Computed values

When C6H10O (space group P212121, No. 19) is calculated with r2SCAN + spin-orbit coupling, the valence-band spin splitting is 0.00 meV and the spin splitting ΔCB is 1 meV.

We ran optB88-vdW on PbTi4O9 (space group C2) and found that its theoretical lowest direct band-gap energy E_dir is 2.824 eV.

When CaYPd5Ge2 (calcium yttrium palladium germanide) (space group P4/mmm, No. 123) is calculated with r²SCAN, the Ge 4p orbital occupancy per atom is 3.0 and the centroid of the occupied Ge 4p PDOS (EF = 0) is -3.63 eV.

When the Ti-Ga compound Ti2Ga (space group P63/mmc, No. 194) is calculated with GGA-PBEsol, the spin moment at the Ti site is 0.00 Bohr magnetons.